cubic BeCu3S4 in #215 by AM05 => unit-cell volume (8 atoms) 129.8 Å³
monoclinic GeCSi6 in #8 by GFN1-xTB (tight binding) => unit-cell volume 307.7 Å³, number of atoms in the cell 16
Heusler VNi2Ga by N12 => unit-cell volume (Z = 4) 188.3 Å³, volume per atom 11.77 Å³
orthorhombic Ba3Nd2Ag2O5Te2 in #36 by r2SCAN meta-GGA => unit-cell volume 1268 Å³, number of atoms in the cell 56
Zn2SSe in I-42d by Stillinger-Weber (force field) => unit-cell volume (16 atoms) 343.7 Å³
beta-Sn3N4 by SCAN => unit-cell volume 233.0 Å³, number of formula units Z 2
orthorhombic SrY2Se4 in #62 by r2SCAN meta-GGA => unit-cell volume 781.8 Å³, number of formula units Z 4
monoclinic CdInGaSe2Te2 in #5 by AM05 => unit-cell volume 433.6 Å³, number of atoms in the cell 14, volume per atom 30.97 Å³